Ca₂Pt₇ZnP₃ in #119 by r2SCAN -> average atomic basin volume of calcium from Bader analysis 12.1 Å³, average atomic basin volume of platinum from Bader analysis 19.7 Å³, average atomic basin volume of zinc from Bader analysis 10.5 Å³, average atomic basin volume of phosphorus from Bader analysis 14.6 Å³
Mn2Ni9As in P4/mmm by r2SCAN -> average atomic basin volume of manganese from Bader analysis 10.1 Å³, average atomic basin volume of nickel from Bader analysis 11.1 Å³, average atomic basin volume of arsenic from Bader analysis 14.1 Å³